Computed values

hexagonal CdCu$_6$Si [P$\bar{6}$m2] by PBEsol -> cell volume V (Z = 1) 99.20 Å³
monoclinic ScVMo$_4$ [C2/m] by PBEsol -> cell volume (12 atoms) 186.5 Å³
trigonal CdZn$_2$Sb$_2$ [P$\bar{3}$m1] by PBE -> volume of the unit cell 124.5 Å³, number of formula units Z 1
Ir4Ni [I4/m] by PBEsol -> unit cell volume 134.0 Å³, number of atoms in the cell 10